Computed values

According to r2SCAN, monoclinic Lu15ScO24 (lutetium scandium oxide) in No. 5 (remark: signs depend on the cell's orientation) has an electronic contribution to the Pockels coefficient r43 of -0.05 pm/V, an electronic contribution to the Pockels coefficient r32 of -0.05 pm/V, an electronic contribution to the Pockels coefficient r22 of 0.08 pm/V, an electronic contribution to the Pockels coefficient r61 of 0.02 pm/V, an electronic contribution to the Pockels coefficient r41 of -0.01 pm/V and an electronic contribution to the Pockels coefficient r63 of -0.01 pm/V.

At the r2SCAN level, orthorhombic La2Al2GeS8 in No. 36 (remark: signs depend on the cell's orientation) shows an electronic contribution to the Pockels coefficient r33 of -0.72 pm/V, an electronic contribution to the Pockels coefficient r13 of 0.06 pm/V, an electronic contribution to the Pockels coefficient r42 of -0.25 pm/V, an electronic contribution to the Pockels coefficient r23 of -0.24 pm/V and an electronic contribution to the Pockels coefficient r51 of 0.06 pm/V.

According to r²SCAN and r²SCAN+rVV10, ScInSe3 in Cmc21 (remark: signs depend on the cell's orientation) has an electronic contribution to the Pockels coefficient r13 of 0.92 pm/V, an electronic contribution to the Pockels coefficient r23 of 0.02 pm/V, an electronic contribution to the Pockels coefficient r33 of -0.62 pm/V, an electronic contribution to the Pockels coefficient r42 of 0.01 pm/V and an electronic contribution to the Pockels coefficient r51 of 0.95 pm/V.

At the r2SCAN level, GaAlP2 in R3m (remark: signs depend on the cell's orientation) shows an electronic contribution to the Pockels coefficient r33 of -1.63 pm/V, an electronic contribution to the Pockels coefficient r22 of 1.38 pm/V, an electronic contribution to the Pockels coefficient r13 of 0.96 pm/V and an electronic contribution to the Pockels coefficient r51 of 0.97 pm/V.

According to r2SCAN, rhombohedral MgZnS2 (magnesium zinc sulfide) in No. 160 (remark: signs depend on the cell's orientation) has an electronic contribution to the Pockels coefficient r22 of -0.98 pm/V, an electronic contribution to the Pockels coefficient r33 of 0.71 pm/V, an electronic contribution to the Pockels coefficient r13 of -0.49 pm/V and an electronic contribution to the Pockels coefficient r51 of -0.50 pm/V.

According to r2SCAN, InS in R3m (remark: signs depend on the cell's orientation) has an electronic contribution to the Pockels coefficient r33 of 3.16 pm/V, an electronic contribution to the Pockels coefficient r22 of 0.70 pm/V, an electronic contribution to the Pockels coefficient r51 of 1.37 pm/V and an electronic contribution to the Pockels coefficient r13 of 1.55 pm/V.

At the r²SCAN and r²SCAN+rVV10 level, SiP2S6 in R3 (remark: signs depend on the cell's orientation) shows an electronic contribution to the Pockels coefficient r22 of 1.12 pm/V, an electronic contribution to the Pockels coefficient r33 of 1.19 pm/V, an electronic contribution to the Pockels coefficient r41 of 0.00 pm/V, an electronic contribution to the Pockels coefficient r51 of -0.05 pm/V, an electronic contribution to the Pockels coefficient r13 of -0.03 pm/V and an electronic contribution to the Pockels coefficient r11 of -0.02 pm/V.

According to r2SCAN, tetragonal CaSnO2S in No. 99 (remark: signs depend on the cell's orientation) has an electronic contribution to the Pockels coefficient r33 of 2.35 pm/V, an electronic contribution to the Pockels coefficient r13 of 1.39 pm/V and an electronic contribution to the Pockels coefficient r51 of 1.18 pm/V.

According to r2SCAN, orthorhombic LaHfO2N in No. 24 (remark: signs depend on the cell's orientation) has an electronic contribution to the Pockels coefficient r52 of 0.85 pm/V, an electronic contribution to the Pockels coefficient r63 of 0.81 pm/V and an electronic contribution to the Pockels coefficient r41 of 0.91 pm/V.

At the r2SCAN level, monoclinic Pb4TiO6 (lead titanium oxide) in No. 9 (remark: signs depend on the cell's orientation) shows an electronic contribution to the Pockels coefficient r33 of 1.28 pm/V, an electronic contribution to the Pockels coefficient r11 of -1.03 pm/V, an electronic contribution to the Pockels coefficient r23 of -0.34 pm/V, an electronic contribution to the Pockels coefficient r13 of 0.31 pm/V, an electronic contribution to the Pockels coefficient r62 of 0.41 pm/V and an electronic contribution to the Pockels coefficient r31 of 0.99 pm/V.

According to r2SCAN, half-Heusler HfIrSb (remark: signs depend on the cell's orientation) has an electronic contribution to the Pockels coefficient r41 of 2.82 pm/V.

At the r2SCAN level, KNiIO6 in P312 (remark: signs depend on the cell's orientation) shows an electronic contribution to the Pockels coefficient r22 of -1.76 pm/V and an electronic contribution to the Pockels coefficient r41 of 0.00 pm/V.

According to r2SCAN, orthorhombic Ca5Zr3F22 (calcium zirconium fluoride) in No. 18 (remark: signs depend on the cell's orientation) has an electronic contribution to the Pockels coefficient r52 of -0.01 pm/V, an electronic contribution to the Pockels coefficient r63 of -0.01 pm/V and an electronic contribution to the Pockels coefficient r41 of -0.01 pm/V.

At the r2SCAN level, aluminate sodalite Cd4Al6O12Te (remark: signs depend on the cell's orientation) shows an electronic contribution to the Pockels coefficient r41 of 0.37 pm/V.

According to r2SCAN, tetragonal Zr3SiO8 in No. 121 (remark: signs depend on the cell's orientation) has an electronic contribution to the Pockels coefficient r41 of -0.73 pm/V and an electronic contribution to the Pockels coefficient r63 of -0.69 pm/V.

According to r²SCAN and r²SCAN+rVV10, monoclinic In4SiS4 in No. 9 (remark: signs depend on the cell's orientation) has an electronic contribution to the Pockels coefficient r11 of -1.12 pm/V, an electronic contribution to the Pockels coefficient r31 of -0.31 pm/V, an electronic contribution to the Pockels coefficient r33 of -1.24 pm/V, an electronic contribution to the Pockels coefficient r21 of 0.07 pm/V, an electronic contribution to the Pockels coefficient r53 of -0.27 pm/V and an electronic contribution to the Pockels coefficient r42 of 0.25 pm/V.

According to r2SCAN, monoclinic BaB2S4 in No. 9 (remark: signs depend on the cell's orientation) has an electronic contribution to the Pockels coefficient r21 of 1.56 pm/V, an electronic contribution to the Pockels coefficient r62 of 1.64 pm/V, an electronic contribution to the Pockels coefficient r13 of 0.94 pm/V, an electronic contribution to the Pockels coefficient r11 of -0.62 pm/V, an electronic contribution to the Pockels coefficient r51 of 0.92 pm/V and an electronic contribution to the Pockels coefficient r53 of -1.12 pm/V.

At the r²SCAN and r²SCAN+rVV10 level, orthorhombic CuAlCl4 (copper aluminum chloride) in No. 33 (remark: signs depend on the cell's orientation) shows an electronic contribution to the Pockels coefficient r33 of 0.69 pm/V, an electronic contribution to the Pockels coefficient r23 of -0.38 pm/V, an electronic contribution to the Pockels coefficient r51 of -0.28 pm/V, an electronic contribution to the Pockels coefficient r13 of -0.28 pm/V and an electronic contribution to the Pockels coefficient r42 of -0.37 pm/V.

According to r2SCAN, monoclinic BeSnAsP in No. 9 (remark: signs depend on the cell's orientation) has an electronic contribution to the Pockels coefficient r23 of 1.25 pm/V, an electronic contribution to the Pockels coefficient r13 of -1.23 pm/V, an electronic contribution to the Pockels coefficient r42 of 1.33 pm/V, an electronic contribution to the Pockels coefficient r51 of -1.30 pm/V, an electronic contribution to the Pockels coefficient r53 of -0.05 pm/V and an electronic contribution to the Pockels coefficient r11 of -0.44 pm/V.

At the r2SCAN level, tetragonal GaAlTeO6 in No. 102 (remark: signs depend on the cell's orientation) shows an electronic contribution to the Pockels coefficient r33 of 0.15 pm/V, an electronic contribution to the Pockels coefficient r13 of -0.10 pm/V and an electronic contribution to the Pockels coefficient r51 of -0.09 pm/V.

According to r2SCAN, wurtzite-stannite Cu2ZnGeS4 in Pmn21 (remark: signs depend on the cell's orientation) has an electronic contribution to the Pockels coefficient r33 of -3.20 pm/V, an electronic contribution to the Pockels coefficient r23 of 0.83 pm/V, an electronic contribution to the Pockels coefficient r42 of 0.81 pm/V, an electronic contribution to the Pockels coefficient r51 of -0.07 pm/V and an electronic contribution to the Pockels coefficient r13 of -0.08 pm/V.

According to r2SCAN, monoclinic Al7BN8 in No. 8 (remark: signs depend on the cell's orientation) has an electronic contribution to the Pockels coefficient r11 of -0.67 pm/V, an electronic contribution to the Pockels coefficient r62 of 0.05 pm/V, an electronic contribution to the Pockels coefficient r21 of 0.05 pm/V, an electronic contribution to the Pockels coefficient r42 of 0.02 pm/V, an electronic contribution to the Pockels coefficient r53 of 0.00 pm/V and an electronic contribution to the Pockels coefficient r31 of 0.00 pm/V.

According to r2SCAN, tetragonal CaZrV2O8 (calcium zirconium vanadium oxide) in No. 119 (remark: signs depend on the cell's orientation) has an electronic contribution to the Pockels coefficient r13 of 0.85 pm/V and an electronic contribution to the Pockels coefficient r51 of 0.69 pm/V.

According to r2SCAN, tetragonal Rb3Ta(O2)4 in No. 121 (remark: signs depend on the cell's orientation) has an electronic contribution to the Pockels coefficient r63 of 0.38 pm/V and an electronic contribution to the Pockels coefficient r41 of 0.37 pm/V.